{"compound": "Cu1 Ge1 In1 O4", "space_group": "Cc, #9", "system": "germanium-site gallium, 1 in 4", "method": "r2SCAN+rVV10", "substitutional energy [eV]": -0.52}
{"compound": "Fe2CoGe", "space_group": "F-43m", "system": "Rh substituting for Fe (next to 4 Fe and 4 Ge), 1 in 16", "method": "DFT-PBEsol", "substitutional energy [eV]": -0.21}
{"compound": "Mo2 O8 Zr1", "space_group": "C2/m, #12", "system": "zirconium-site tantalum, 1 in 4", "method": "DFT (LDA)", "remark": "doubtful: it includes the strain energy of another functional's geometry", "substitutional energy [eV]": 1.81}
{"compound": "K1 Nb2 O6 Sr1", "space_group": "Cmmm, #65", "system": "oxygen-site nitrogen (site 1 of 2), 1 in 18", "method": "DFT-r2SCAN", "substitutional energy [eV]": 3.10}
{"compound": "B2 Ga1 Mg2 Rh5", "space_group": "P4/mbm, #127", "system": "gallium-site lead, 1 in 4", "method": "MS0", "remark": "doubtful: it includes the strain energy of another functional's geometry", "substitutional energy [eV]": 2.31}
{"compound": "tiemannite (HgSe)", "system": "mercury-site scandium, 1 in 16", "method": "SCAN+rVV10", "remark": "doubtful: it includes the strain energy of another functional's geometry", "substitutional energy [eV]": -2.95}
{"compound": "post-perovskite MgGeO₃", "system": "magnesium-site titanium, 1 in 6", "method": "DFT-r2SCAN", "substitutional energy [eV]": 1.60}
{"compound": "Ge8 S1 Se5 Te2", "space_group": "Pm, #6", "system": "tellurium-site bismuth (site 2 of 2), 1 in 4", "method": "DFT (LDA)", "substitutional energy [eV]": 1.15}
{"compound": "Ge2 Si1", "space_group": "P1, #1", "system": "germanium-site bismuth (site 2 of 8), 1 in 16", "method": "DFT-r2SCAN", "remark": "doubtful", "substitutional energy [eV]": 1.55}
{"compound": "Sr2Ni9Ga", "space_group": "Cmmm", "system": "Sn substituting for Ga, 1 in 4", "method": "vdW-DF2", "remark": "doubtful: it includes the strain energy of another functional's geometry", "substitutional energy [eV]": 0.53}
{"compound": "Ru3PtGa4", "space_group": "R-3m", "system": "Ge substituting for Ga (14-fold site), 1 in 16", "method": "DFT-PBEsol", "substitutional energy [eV]": 0.09}
{"compound": "C1 Si1", "space_group": "P3m1, #156", "system": "silicon-site cobalt (site 4 of 5), 1 in 20", "method": "DFT-HSE06", "substitutional energy [eV]": 3.96}